First-principles data

Compound	Symmetry	Functional	Result	expt.
Eu(OH)I	C2/m	r²SCAN shifted to the HSE06 gap	refractive index n along [010] at λ = 589 nm 1.95; RI at 589 nm (close to the ab-plane normal) 1.96; n (λ = 589 nm, E at 8° to a) 1.96	-
Pb(SCN)2	C2/c	r²SCAN shifted to the HSE06 gap + SOC	n at 589 nm along the indicatrix axis 19° from the crystallographic c axis 2.04; n (λ = 589 nm, E at 17° to a) 2.70; refractive index n along [010] at λ = 589 nm 2.86	-
TlBeF$_3$	Pnma	r²SCAN shifted to the HSE06 gap	refractive index along the a axis at 589 nm 1.67; refractive index n along [010] at λ = 589 nm 1.65; c-axis refractive index at 589 nm 1.72	-
RbCd$_3$Br$_7$	C2/m	r²SCAN+rVV10 shifted to the HSE06 gap	n (λ = 589 nm, E at 43° to a) 1.96; n at 589 nm along the indicatrix axis 33° from the crystallographic c axis 2.06; refractive index n along [010] at λ = 589 nm 2.09	-
orthorhombic LuCrO$_3$	-	r²SCAN+U shifted to the HSE06 gap	refractive index along the a axis at 589 nm 2.18; refractive index n along [010] at λ = 589 nm 2.14; c-axis refractive index at 589 nm 2.16	-
WP$_2$O$_7$	P2$_1$	r²SCAN+U shifted to the HSE06 gap	n at 589 nm along the indicatrix axis 30° from the crystallographic c axis 1.79; refractive index n along [010] at λ = 589 nm 1.97; n (λ = 589 nm, E at 14° to a) 2.08	-
ordered Sr$_{0.75}$Ca$_{0.25}$TiO$_3$	C2	r²SCAN shifted to the HSE06 gap	refractive index n along [010] at λ = 589 nm 2.30; n at 589 nm along the indicatrix axis 41° from the crystallographic c axis 2.31; n (λ = 589 nm, E at 22° to a) 2.31	-
Ag2In2SnS6	C2/m	r²SCAN shifted to the HSE06 gap	n at 589 nm along the indicatrix axis 37° from the crystallographic c axis 3.05; refractive index n along [010] at λ = 589 nm 3.10; n (λ = 589 nm, E at 51° to a) 3.30	-
CsTlGeBr$_2$Cl$_2$	I4mm	r²SCAN+rVV10 shifted to the HSE06 gap	n(E ⊥ c) at 589 nm 2.67; c-axis refractive index at 589 nm 2.24	-
RbKMg2Bi2	P4mm	r²SCAN shifted to the HSE06 gap + SOC	n(E ⊥ c) at 589 nm 3.60; c-axis refractive index at 589 nm 3.44	-
Sr4GeAs4	P42/nmc	r²SCAN+rVV10 shifted to the HSE06 gap	n(E ⊥ c) at 589 nm 3.45; c-axis refractive index at 589 nm 3.46	-
rhombohedral FeF$_3$	R$\bar{3}$c	r²SCAN+U shifted to the HSE06 gap	n(E ⊥ c) at 589 nm 1.60; c-axis refractive index at 589 nm 1.61	refractive index = 1.541 (at 589 nm, in the basal plane), refractive index = 1.552 (at 589 nm, along c)
TlInO2	R-3m	r²SCAN shifted to the HSE06 gap	n(E ⊥ c) at 589 nm 2.93; c-axis refractive index at 589 nm 3.15	-
CaAcPTe	R3m	r²SCAN+rVV10 shifted to the HSE06 gap	n(E ⊥ c) at 589 nm 3.44; c-axis refractive index at 589 nm 3.29	-
CsKSnO$_3$	Cmcm	r²SCAN shifted to the HSE06 gap	refractive index along the a axis at 589 nm 1.76; refractive index n along [010] at λ = 589 nm 1.77; c-axis refractive index at 589 nm 1.81	-
Sr$_2$TcO$_4$	I4/mmm	r²SCAN shifted to the HSE06 gap	n(E ⊥ c) at 589 nm 2.46; c-axis refractive index at 589 nm 2.15	-